Simulation summary

ScPtZn4 (Pmma) / r2SCAN / Sc 3d projected DOS at the Fermi level (states/eV per Sc atom): 0.89 / Pt 5d projected DOS at the Fermi level (states/eV per Pt atom): 0.18 / Zn 3d projected DOS at the Fermi level (states/eV per Zn atom): 0.008
Tl3U3TiS8 (R-3m) / r²SCAN+rVV10 / NN Ti–S separation: 2.59 Å / NN U–S separation: 2.74 Å / NN Tl–S separation: 3.18 Å
AgBiO3 (R-3) / r2SCAN / N(EF) with SOC: 0.16 per eV per atom
P63/mcm Zr5Al3C(10-10) on P63/mmc La(0001) / r²SCAN+rVV10 / W_sep: 2.35 J/m2 / shortest distance across the interface: 3.02 Å / work function of Zr5Al3C minus that of La: 1.19 eV
ZnAl2O4 spinel / r²SCAN+U / bulk modulus B: 213 GPa [expt.: bulk modulus = 201.7 GPa (gahnite, powder, isothermal, third-order Birch-Murnaghan, unusually high K' = 7.62)]
BaSr2In2 (P4/mbm) / r2SCAN / bulk modulus B: 23 GPa
Ac4N2Te2S (C2/m) / r²SCAN+rVV10 / Vzz at the N nucleus: -1.61 ×10²¹ V/m² / nitrogen electric field gradient (EFG) asymmetry parameter: 0.64 / magnitude of the N quadrupole coupling constant: 0.798 MHz / highest pure quadrupole resonance frequency of nitrogen: 0.727 MHz / Vzz at the Te nucleus: -2.12 ×10²¹ V/m² / tellurium electric field gradient (EFG) asymmetry parameter: 0.55
Ba8As5At (I-4) / r²SCAN+rVV10 / average Ba Bader charge: 1.27 e / average As Bader charge: -1.86 e / average At Bader charge: -0.81 e
CaZnAs (C2/m), (010) surface plane, 8.4 Å slab / HSE12s (remark: doubtful: it includes the strain energy of another functional's geometry) / surface formation energy: 0.65 J/m2
hexagonal perovskite Ba5Nb4O15, (01-11) surface plane, BaO2 termination above O, from the bulk band edges / r2SCAN / surface ionization energy: 5.96 eV
Ta2Pt3Se8 (Pbam), point defect W_Ta / r²SCAN with HSE06 band edges (remark: further charges may be stable) / number of unpaired electrons (q = +1): 0.00 / number of unpaired electrons (q = 0): 1
AgInSe2 (R3m) / r²SCAN+rVV10 / mean Bader atomic volume of silver: 23.4 Å3 / mean Bader atomic volume of indium: 22.3 Å3 / mean Bader atomic volume of selenium: 32.7 Å3
monoclinic HfO2, (La_Hf + Y_Hf) complex / HSE06 (remark: the host may rearrange around La_Hf–Y_Hf(+1); a lower state of La_Hf–Y_Hf(+1) may be missing; the host may rearrange around La_Hf(+1)) / binding energy of the complex for La_Hf[+] + Y_Hf[0] ⇌ (La_Hf–Y_Hf)[+] (energy cost of separating the pair): 1.20 eV
Ag2CdSnTe4 (Pc), temperature: 300 / Boltzmann equation in PET-MAD, on a structure that the potential relaxed and DFT didn't / proportion of lattice thermal conductivity due to interband phonon tunnelling at 300 K (Boltzmann transport, machine-learned interatomic potential): 8.81 % / 4-phonon scattering normalised by total scattering for heat-transporting modes at 300 K (phonon Boltzmann equation, MLFF): 22.7 % / Λ50 at 300 K (phonon BTE, MLIP): 62.5 nm / κL along a at 300 K (MLIP, BTE): 1.06 W/m·K / b-axis lattice thermal conductivity at 300 K (machine-learned interatomic potential, phonon BTE): 1.08 W/m·K / lattice contribution to the c-axis thermal conductivity at 300 K from Boltzmann transport theory with a machine learning potential (MLP): 1.13 W/m·K
RbK2MgCl5 (Immm) / r²SCAN+rVV10 / electron effective mass: 0.46 m_e
Al11O15N (P1), point defect Si_Al, 1a site, fractional coordinates 0.52, 0.24, 0.86, growth limit where the defect forms most readily / r²SCAN with HSE06 band edges / defect formation energy at mid-gap: 0.26 eV
ZrV4Mo (F-43m) / PET-MAD-S 1.6 (machine-learned potential) / longitudinal sound velocity vl (polycrystalline): 5.693 km s⁻¹ / transverse sound velocity vt of the polycrystalline aggregate: 2.849 km s⁻¹ / Debye characteristic temperature from elastic data: 384.8 K
Ba6ThO8 (Fm-3m) / HSE06 / magnetic moment per atom: 0.00 μB per atom
RbRaF6 (Pm-3) / vdW-DF-cx / volume: 17.5 Å3/atom
MgNb2S6 (C2/m) / r2SCAN / lowest optical-branch frequency at the BZ center (negative for an imaginary mode): 65.87 cm⁻¹ / average electronic part of the relative permittivity: 6.692 / static refractive index n(0) averaged over directions: 2.587
MgFeIr2 (Fm-3m) / rVV10 / magnetic moment per atom: 1.02 μB per atom
Au(100)/MoS2 monolayer contact / r²SCAN+rVV10 / work per unit area to rigidly separate the interface: 0.723 J/m2 / interfacial spacing: 2.682 Å / contact work function: 5.196 eV / vacuum level with the sheet relative to that without it: -0.306 eV
Zr2Mn3Ni (R-3m) / r2SCAN / Curie point Tc: 695 K / magnetic transition temperature (MFA): 824 K / ΘCW: 824 K / magnon bandwidth W: 251 meV
TaNb6Mo5 (Cmmm) / r2SCAN / calculated Eg^SOC: 0.00 eV
PbCu2O2 (C2/c), temperature: 300 / Boltzmann equation in r²SCAN+U / directionally averaged κL at 300 K (BTE, r2SCAN+U): 2.51 W/m·K / minimum over directions of the lattice thermal conductivity κl at 300 K from Boltzmann transport using r2SCAN with a Hubbard U correction: 2.29 W/m·K / lattice thermal conductivity anisotropy κ_max/κ_min at 300 K (r2SCAN+U, BTE): 1.26 / mean phonon Γ/ω at 300 K (r2SCAN+U BTE): 2.46 % / wave-like tunneling fraction of the lattice thermal conductivity at 300 K from the Boltzmann transport equation with r2SCAN+U: 6.57 %
Tl3LaCe2Se6 (C2/m) / r²SCAN+rVV10 / 6s orbital population per Tl atom (occupied states): 1.9 / occupied Tl 6s band centre relative to the VBM: -5.11 eV / 6p orbital population per Tl atom (occupied states): 0.9 / 5d orbital population per La atom (occupied states): 1.7 / 4f orbital population per La atom (occupied states): 0.2 / occupied La 4f band centre relative to the VBM: -2.11 eV
white tin (Sn), ε_biax = +0.8% in the (100) plane / MACE-MPA-0 (machine-learned potential) / lowest optical-branch frequency at the BZ center (negative for an imaginary mode): 47.44 cm⁻¹
Pd3Se (Cmcm), (110) surface, ending in Pd over Se / r2SCAN / Δz of surface Pd (positive away from the slab center): -0.26 Å
Na2TiTeSe2 (C2/m) / HSE06 / calculated smallest valence-to-conduction band separation at the same k-point: 1.21 eV
NiPdSb6 (C2/m) / r²SCAN+rVV10 / plasma energy: 3.66 eV / √⟨v_F²⟩: 4.74 ×10⁵ m/s / ρ0λ product: 18.6 ×10⁻¹⁶ Ω m² / ħω_p,min: 3.57 eV / maximum plasma frequency: 3.78 eV / ρ0λ along the best axis: 17.7 ×10⁻¹⁶ Ω m²
Ca2HfO4 (Pbam), T/K = 600 / r2SCAN / frequency at 50% cumulative lattice thermal conductivity for 100 nm grains: 105 cm⁻¹ / frequency at 90% cumulative lattice thermal conductivity for 100 nm grains: 308 cm⁻¹
YZr2In (P4/mmm) / r2SCAN / unscreened intraband plasma energy: 2.87 eV / smallest principal Drude plasma energy ħω_p: 2.76 eV / lowest plasmon energy: 14.33 eV / plasmonic quality factor −ε1/ε2 at 633 nm: 0.40 / solar-weighted absorptance of an optically thick sample: 39 % / visible light transmission (VLT) through a 10 nm film: 24 %